Computed values

At the G0W0@r2SCAN level, scheelite-type sodium yttrium molybdate (space group I-4, tetragonal) shows an electron energy at the onset of rapid impact ionization from G0W0 of 9.39 eV, a one-shot GW band gap adopted for the impact-ionization rate calculation of 5.36 eV, a hole energy at the onset of rapid impact ionization from G₀W₀ of 16.9 eV and a one-shot GW lifetime of electrons 15 eV above the bottom of the conduction band of 1.28 fs.